First-principles data

| crystal | space group | functional | Cp at room temperature (PBEsol) [J/(mol K)] |
|---|---|---|---|
| HfTiC2 | R-3m | PBEsol, quasi-harmonic to first order, at constant pressure | 73.2 |
| PrOsC2 | Amm2 | PBEsol, quasi-harmonic to first order, at constant pressure | 79.2 |